Simulation summary

According to r²SCAN, NiUSe3 [Pnma] has a formation energy relative to the convex hull of 45 meV per atom, a cohesive energy of 4.58 eV per atom, a N(EF) of 0.08 per eV per atom, a bare Sommerfeld coefficient of 0.95 mJ/(mol K²), a ρ_calc of 8.29 g/cm3 and a SOC-corrected formation energy of -1.035 eV per atom.
At the r²SCAN level, strontium chromium platinum arsenide (Sr2CrPt3As4) [P-4m2, no. 115] shows a formation energy relative to the convex hull of 78 meV per atom, a cohesive energy of 4.39 eV per atom, a N(EF) of 0.28 per eV per atom, a bare Sommerfeld coefficient of 6.7 mJ/(mol K²), a ρ_calc of 9.21 g/cm3 and a SOC-corrected formation energy of -0.812 eV per atom.
According to r²SCAN+rVV10, sodium actinium sulfide (NaAcS2) [I41/amd, no. 141] has a constant-volume heat capacity at 50 K of 34.4 J/(mol K), a constant-volume heat capacity at 100 K of 68.0 J/(mol K), a constant-volume heat capacity at 200 K of 89.2 J/(mol K), a constant-volume heat capacity at 298 K of 94.8 J/(mol K), a constant-volume heat capacity at 600 K of 98.4 J/(mol K) and a constant-volume heat capacity at 1000 K of 99.2 J/(mol K).
At the r²SCAN level, melt-quenched amorphous Ni63Zr37 (remark: a learned potential made the glass) shows a S_vib(300 K) of 4.15 k_B per atom and a zero-point vibrational energy (ZPVE) of 30.0 meV per atom.
According to GGA-PBEsol, hcp Pb (initially HCP) has a S_298.15 of 63.28 J/(mol K). Experiment gives Pb (Fm-3m) a standard entropy of 64.81 J/(mol K) (298.15 K).
At the a learned potential, harmonic, at constant volume, without any electrons' part, on a structure that the potential relaxed and DFT didn't level, Al2CS [R-3m] shows a harmonic vibrational heat capacity at T = 298 K using a machine-learning force field (MLFF) of 71.6 J/(mol K).
According to r²SCAN+U, CoMn7(PO4)12 [P1, no. 1] has a formation energy relative to the convex hull of 102 meV per atom, a N(EF) of 0.26 per eV per atom, a bare Sommerfeld coefficient of 42.2 mJ/(mol K²) and a ρ_calc of 3.36 g/cm3.
At the r²SCAN level, La2OSe2 [P21/c, no. 14] shows a 50 K vibrational entropy of 21.5 J/(mol K), a 100 K vibrational entropy of 65.5 J/(mol K), a 200 K vibrational entropy of 133.0 J/(mol K), a 298 K vibrational entropy of 178.5 J/(mol K), a 600 K vibrational entropy of 262.5 J/(mol K) and a 1000 K vibrational entropy of 325.5 J/(mol K).
At the r²SCAN+rVV10 level, calcium tin telluride (Ca4SnTe5) [I4/mmm, no. 139] shows a constant-volume heat capacity at 50 K of 118 J/(mol K), a constant-volume heat capacity at 100 K of 196 J/(mol K), a constant-volume heat capacity at 200 K of 233 J/(mol K), a constant-volume heat capacity at 298 K of 242 J/(mol K), a constant-volume heat capacity at 600 K of 248 J/(mol K) and a constant-volume heat capacity at 1000 K of 249 J/(mol K).
According to r²SCAN+DMFT at 600 K with a fixed double counting, the Y-Co-Ga compound Y4Co4Ga [C2/m, no. 12] has a magnetic-ion contribution to the states at the poorer edge of the DMFT gap (0 if there is no gap or a wide band sets it) of 0.00 % and an electronic heat capacity coefficient by DMFT of 34.2 mJ/(mol K²).
According to r²SCAN, molybdenum carbide (Mo2C) [P-3m1, no. 164] has a 50 K vibrational entropy of 2.4 J/(mol K), a 100 K vibrational entropy of 15.0 J/(mol K), a 200 K vibrational entropy of 42.0 J/(mol K), a 298 K vibrational entropy of 63.9 J/(mol K), a 600 K vibrational entropy of 109.5 J/(mol K) and a 1000 K vibrational entropy of 146.1 J/(mol K). Measurements on Mo2C (phase not stated) find a standard entropy of 65.689 J/(mol K) (298 K).
At the PBEsol+DMFT level, the Rh-Co-Pt compound RhCo2Pt2 [C2/m, no. 12] shows a Sommerfeld constant of 73.45 mJ/(mol K²).